PET-MAD-S 1.6 (machine-learned potential) gives Pd3Au (Pmm2, No. 25) a unit cell volume of 62.89 Å³, a number of formula units Z of 1 and a volume per atom of 15.72 Å³. r²SCAN gives InSc2Se (R-3m, No. 166) a unit cell volume (hexagonal axes) of 269.8 Å³ and a number of atoms in the cell of 12. PET-OMAD-S (machine-learned potential) gives NbCu3SeTe3 (R3m, No. 160) a unit cell volume (hexagonal axes) of 587.3 Å³ and a number of atoms in the cell of 24. r²SCAN+SOC predicts that Ba3NBi (P63/mmc, No. 194) has a unit cell volume of 343.5 Å³ and a number of atoms in the cell of 10. HSEsol predicts that CuP15 (P21/c) has a unit cell volume of 1331 Å³, a number of atoms in the cell of 64 and a volume per atom of 20.79 Å³. HSE predicts that InMg2SbO6 (R3, No. 146) has a unit cell volume (hexagonal axes) of 334.8 Å³ and a number of atoms in the cell of 30. PET-MAD-S 1.6+D3(BJ) (machine-learned potential) predicts that SnRaF6 (R-3, No. 148) has a unit cell volume (hexagonal axes, 24 atoms) of 364.4 Å³. GGA-PBEsol predicts that AlLi3F6 (C2, No. 5) has a unit cell volume (20 atoms) of 193.6 Å³. HSEsol predicts that AuAgLi2O2 (Fmmm, No. 69) has a unit cell volume (48 atoms) of 620.6 Å³. EAM (force field) gives MoTa7 (I4/mmm, No. 139) a unit cell volume (Z = 2) of 282.3 Å³. PBE+D3(BJ) predicts that WSeTe (P63mc, No. 186) has a unit cell volume of 131.5 Å³ and a number of atoms in the cell of 6. r²SCAN predicts that Au2KF7 (C2/c, No. 15) has a unit cell volume of 675.6 Å³, a number of atoms in the cell of 40 and a volume per atom of 16.89 Å³. r²SCAN predicts that TiNi3-type Pd3Th has a unit cell volume of 296.2 Å³ and a number of atoms in the cell of 16. r²SCAN+rVV10 predicts that Y2CaSe4 (Imma, No. 74) has a unit cell volume of 781.2 Å³ and a number of atoms in the cell of 28. r²SCAN gives AlNiMn (P4/mmm, No. 123) a unit cell volume (Z = 2) of 74.46 Å³. r²SCAN predicts that Gd3CdAlS7 (P63) has a unit cell volume of 521.5 Å³ and a number of formula units Z of 2. r²SCAN predicts that Mo4N3 (I4/mmm, No. 139) has a unit cell volume of 154.7 Å³, a number of formula units Z of 2 and a volume per atom of 11.05 Å³. r²SCAN gives AlNi2Hf2As (I-42d, No. 122) a unit cell volume of 400.3 Å³, a number of formula units Z of 4 and a volume per atom of 16.68 Å³. r²SCAN+U predicts that FeGeO3F (Amm2) has a unit cell volume of 123.4 Å³ and a number of atoms in the cell of 12. MEAM (force field) predicts that CoFeMn (P3m1, No. 156) has a unit cell volume of 35.02 Å³, a number of atoms in the cell of 3 and a volume per atom of 11.67 Å³. r²SCAN gives orthorhombic CsPbBr3 (Pnma) a unit cell volume of 769.5 Å³ and a number of atoms in the cell of 20. r²SCAN+D4 predicts that Cd2OF2 (I-42d) has a unit cell volume (20 atoms) of 295.4 Å³ and a volume per atom of 14.77 Å³. GGA-PBE gives Co4ZrMg (F-43m, No. 216) a unit cell volume (Z = 4) of 321.6 Å³. r²SCAN predicts that Ta3CN2 (Cm, No. 8) has a unit cell volume of 131.7 Å³ and a number of atoms in the cell of 12. DFT-LDA gives CdCs2SeS (Ima2, No. 46) a unit cell volume (20 atoms) of 675.7 Å³ and a volume per atom of 33.79 Å³. HSE gives TaBeLiO4 (Pnma, No. 62) a unit cell volume (Z = 4) of 269.4 Å³. r²SCAN predicts that PbTaF7 (P21/m) has a unit cell volume of 243.0 Å³ and a number of formula units Z of 2. r²SCAN predicts that WTe3O12 (P2, No. 3) has a unit cell volume of 212.2 Å³, a number of formula units Z of 1 and a volume per atom of 13.26 Å³. EAM (force field) gives NiPt2Fe3 (P4/mmm, No. 123) a unit cell volume (6 atoms) of 73.09 Å³. rMS-RPBEl gives LaPO4 (I41/a, No. 88) a unit cell volume of 303.7 Å³ and a number of atoms in the cell of 24. optB88-vdW predicts that MnAs (Pnma, No. 62) has a unit cell volume (Z = 4) of 115.0 Å³ and a volume per atom of 14.38 Å³. GGA-PBEsol predicts that cinnabar-type HgSe (P3121, No. 152) has a unit cell volume of 152.1 Å³ and a number of atoms in the cell of 6.